{"compound": "orthorhombic GaAu", "space_group": "Pnma", "method": "r²SCAN", "ε2^inter(0.5 eV)": 60, "ε2^inter(0.75 eV)": 47, "ε2^inter(1 eV)": 46, "ε2^inter(1.25 eV)": 42, "ε2^inter(1.5 eV)": 48, "ε2^inter(2 eV)": 32}